Simulation summary

## beta-sodium borohydride in P4_2/nmc, Li_i defect, in equilibrium with the phases into which the crystal would decompose
r2SCAN with HSE06 band edges results
remark: further charges may be stable
defect formation energy at mid-gap: 0.05 eV

## ZnCu2GeTe2S2 in C2
r2SCAN meta-GGA results
remark: without LO-TO splitting
highest Γ-point phonon frequency: 328 cm-1